First-principles data

With DFT (PBEsol), we obtain for Hf4Zr8AgAu3 (space group I4/mmm, No. 139) a cell volume of 658.9 Å³ and a number of formula units Z of 2. Calculations on Ag2InScF6 (space group Fm-3m, No. 225) with DFT (PBEsol) yield a conventional cell volume (Z = 4) of 626.7 Å³. Calculations on NaBiZr2O6 (space group P4mm, No. 99) with DFT (PBE) yield a cell volume V of 147.6 Å³ and a number of atoms in the cell of 10. Calculations on Sn5BiSb4 (space group I4/mmm, No. 139) with r²SCAN+D3(BJ) yield a unit cell volume (Z = 2) of 576.2 Å³. With DFT (PBEsol), we obtain for TiRh5Ga4 (space group P4/mmm, No. 123) a unit-cell volume of 136.3 Å³ and a number of formula units Z of 1. With DFT (PBE), we obtain for WIr3 (space group P63/mmc) a conventional cell volume of 236.2 Å³ and a number of formula units Z of 4. Calculations on PZT 50/50 (space group P4mm, No. 99) with revPBE (remark: doubtful: it relaxed to a cell whose proportions differ from the given one's by over 8%) yield a conventional cell volume of 153.2 Å³, a number of atoms in the cell of 10 and a volume per atom of 15.32 Å³. With PET-OMat-S (machine-learned potential), we obtain for full-Heusler TiFe2Ge (space group Fm-3m) a unit-cell volume (Z = 4) of 193.3 Å³ and a volume per atom of 12.08 Å³. Calculations on Sr2InO3F (space group P4/nmm, No. 129) with HISS yield a cell volume V of 217.1 Å³, a number of atoms in the cell of 14 and a volume per atom of 15.51 Å³. With rev-vdW-DF2, we obtain for Ge2BiSbSe5 (space group R3m, No. 160) a unit-cell volume (hexagonal axes) of 708.1 Å³ and a number of atoms in the cell of 27. Calculations on Co(BrO4)2·6H2O (space group P-3m1, No. 164) with r²SCAN+rVV10 yield a unit-cell volume (29 atoms) of 279.9 Å³. Calculations on Cu2SnSeS2 (space group Cmc21) with r²SCANh yield a unit cell volume (24 atoms) of 504.7 Å³. With rev-vdW-DF2, we obtain for GeBi3SbSe7 (space group P3m1) a cell volume V (12 atoms) of 338.4 Å³ and a volume per atom of 28.20 Å³. With r²SCAN+rVV10, we obtain for ZrMo2O7 (space group P21/c, No. 14) a volume of the conventional unit cell of 474.8 Å³, a number of atoms in the cell of 40 and a volume per atom of 11.87 Å³. Calculations on aluminum phosphide (space group P42/mnm, No. 136) with PET-OMat-S (machine-learned potential) yield a volume of the unit cell of 174.8 Å³ and a number of formula units Z of 4. Calculations on chalcopyrite zinc silicon arsenide with DFT (PBEsol) yield a cell volume of 341.8 Å³, a number of formula units Z of 4 and a volume per atom of 21.36 Å³.